Simulation summary

* Eu2GeSe4 (P21): r²SCAN+rVV10 cell volume V (Z = 2) 381.2 Å³